Computed values

## cubic yttrium oxide, F–Ge defect pair (F_O–Ge_Y)
DFT (r2SCAN) results
metastable transition level ε(+2/+1) measured from the VBM: 2.94 eV
metastable transition level ε(+1/0) measured from the VBM: 2.17 eV
metastable transition level ε(-2/-3) measured from the VBM: 4.81 eV

## Rh2ZnAl (Fm-3m)
HSEsol results
average DOS within approximately ±0.2 eV of the Fermi level: 0.206 states/eV per atom
Fermi velocity averaged over the Fermi surface: 10.53 10⁵ m/s

## CaCrO4 (I41/amd)
hybrid DFT (HSE06) results
calculated band gap: 3.84 eV

## YCuAgSi2 (I-4m2)
DFT (r2SCAN) results
per-atom electron population of the occupied Y(4d) states: 2.2
centre of gravity of the occupied Y 4d states with respect to the Fermi energy: -2.89 eV
per-atom electron population of the occupied Cu(3d) states: 9.7
centre of gravity of the occupied Cu 3d states with respect to the Fermi energy: -3.58 eV
per-atom electron population of the occupied Ag(4d) states: 9.7
centre of gravity of the occupied Ag 4d states with respect to the Fermi energy: -6.20 eV

## film of hexagonal CuScO2(11-20) on tetragonal AlGaAs2(001) [zincblende (100)]
r2SCAN+rVV10 results
shortest film–substrate distance: 1.94 angstrom

## orthorhombic KAl(BH4)4 (Fddd), p-type carriers
r2SCAN+SOC results
maximum PF/τ at room temperature: 10 ×10¹⁰ W/(m K² s)
maximum PF/τ at 600 K: 15 ×10¹⁰ W/(m K² s)
maximum PF/τ at 900 K: 17 ×10¹⁰ W/(m K² s)

## Au6Zn2In (C2/m)
DFT (r2SCAN) results
imaginary part of the dielectric constant due to interband transitions at 0.5 eV: 99
imaginary part of the dielectric constant due to interband transitions at 0.75 eV: 49
imaginary part of the dielectric constant due to interband transitions at 1 eV: 33
imaginary part of the dielectric constant due to interband transitions at 1.25 eV: 28
imaginary part of the dielectric constant due to interband transitions at 1.5 eV: 20
imaginary part of the dielectric constant due to interband transitions at 2 eV: 15

## Pb3TiO6 (Cmc21)
r2SCAN+SOC results
remark: The undoped crystal's own electrons and holes change the coefficient by 10 μV/K or more up to 10¹⁸ per cm³ at 900 K, and the second set's often at heavier doping and lower temperature too. Those values hang on the gap, and on giving electrons and holes the same relaxation time. r2SCAN usually makes a gap too narrow. HSE06 gives these bands a gap of 1.93 eV
a-axis electrical conductivity per relaxation time σ/τ of the undoped material at 900 K: 0.0032 ×10¹⁸ per Ω m s
undoped electrical conductivity over relaxation time along the b axis at 900 K: 0.00097 ×10¹⁸ per Ω m s
intrinsic electrical conductivity in the c direction divided by the relaxation time at 900 K: 0.0016 ×10¹⁸ per Ω m s